DFT results

1. Ga3 Ho1 in Pm-3m: r²SCAN cell volume V (Z = 1) 74.96 Å³
2. Ca1 Ir1 Mn1 Si2 in I-4m2: MACE-MPA-0 (machine-learned potential) conventional cell volume (10 atoms) 167.5 Å³
3. Mg2NiLi in Fm-3m: MACE-MPA-0 (machine-learned potential) unit cell volume (Z = 4) 257.8 Å³, volume per atom 16.12 Å³
4. Mo1 Nb6 Ru1 in I4/mmm: r²SCAN unit-cell volume (Z = 2) 273.0 Å³
5. Al1 Cu1 Mn2 in Pmmm: PBEsol volume of the unit cell (Z = 1) 49.56 Å³
6. Co5 Ir1 Ni3 in P31m: HSE06 (remark: doubtful: the cell isn't fully relaxed) unit cell volume 109.5 Å³, number of atoms in the cell 9, volume per atom 12.16 Å³
7. Au1 Cl1 Te2 in Cmcm: PBEsol conventional cell volume (16 atoms) 419.3 Å³
8. Ge2 Hf2 Sc1 Si2 Zr1 in Pm: PBEsol volume of the conventional unit cell (8 atoms) 140.2 Å³
9. MoMnRh2 in I4/mmm: r²SCAN unit cell volume 113.0 Å³, number of formula units Z 2
10. D022 titanium trialuminide in I4/mmm: r2SCAN-L unit cell volume (Z = 2) 123.8 Å³, volume per atom 15.48 Å³
11. Lu1 Rh3 in Pm-3m: r2SCAN+rVV10 cell volume V 61.96 Å³, number of formula units Z 1
12. Bi1 Ga1 In2 Sb2 in Cm: PBE conventional cell volume (12 atoms) 424.8 Å³, volume per atom 35.40 Å³
13. Ge2 Si2 Ta1 Ti1 in F222: PET-MAD-S 1.6 (machine-learned potential) cell volume V 359.9 Å³, number of atoms in the cell 24
14. Ge2 Sb1 Sc1 Se5 in P3m1: PBE+rVV10L cell volume V 218.5 Å³, number of formula units Z 1
15. Ir2 Nb3 Ti3 in Pmm2: r2SCAN-L cell volume (8 atoms) 131.3 Å³
16. InAl2As3 in Imm2: PET-MAD-S 1.6 (machine-learned potential) unit cell volume (12 atoms) 295.1 Å³